Computed values

GaTeSe2 (space group Pm); r2SCAN+rVV10 shifted to the HSE06 gap; calculated absorption onset energy minus bandgap: 0.26 eV; photon energy at which the direct absorption coefficient reaches 10 μm⁻¹: 2.31 eV; α at 589 nm (direct transitions only): 1.8 per μm; ideal solar cell efficiency for a 0.5 μm thick absorber with direct absorption only: 22.0 %
Ti3Cd2 (space group R-3m), on the lattice of Ti3Al2; r2SCAN; wavenumber of the lowest-lying optical phonon at the Brillouin zone centre (negative if imaginary): 132.3 cm⁻¹
tetragonal Ca2MgGa4Al3 (space group P-4m2); r2SCAN; gallium 4s occupation number per atom: 1.2; band center ε_4s − E_F of occupied Ga states: -6.66 eV; gallium 4p occupation number per atom: 2.7; band center ε_4p − E_F of occupied Ga states: -2.86 eV; aluminum 3p occupation number per atom: 2.3; band center ε_3p − E_F of occupied Al states: -3.52 eV
Pd2AgAl3 (space group P4/mmm); r2SCAN; electric field gradient V_zz at Pd: 0.71 ×10²¹ V/m²; Pd-site field-gradient asymmetry parameter: 0.00; modulus of the palladium nuclear quadrupole coupling e²Qq/h: 11.3 MHz; max. NQR freq. (Pd): 3.40 MHz; electric field gradient V_zz at Ag: -0.22 ×10²¹ V/m²; Ag-site field-gradient asymmetry parameter: 0.00
Co3(PO4)2·8H2O (space group C2/m); r2SCAN+U+rVV10; Curie–Weiss θ: -2.7 K
monoclinic SrAgO2 (space group C2/m), +2.4% strain along the [001] axis, no transverse cell relaxation; r2SCAN+D3(BJ) (remark: doubtful); static dielectric constant ε_0: 18
orthorhombic Sc4PtGaO (space group Cmcm); r2SCAN; modulus of the oxygen nuclear quadrupole coupling e²Qq/h: 1.55 MHz; max. NQR freq. (O): 0.466 MHz
BeGeN2 (space group Pna21), Li on Be's site; r2SCAN with HSE06 band edges (remark: further charges may be stable); zero-phonon line energy E_ZPL for capture of an electron by the defect with charge 0: 4.29 eV; structural relaxation energy after a defect of charge 0 captures an electron: 0.66 eV; average phonon energy for electron capture in charge state 0: 78 meV; lower bound to the Huang-Rhys S factor for electron capture at a centre in charge state 0: 8.5; classical electron capture barrier ΔE_b (initial charge 0): 4.98 eV; emission maximum assuming radiative electron capture by a center of charge 0: 3.63 eV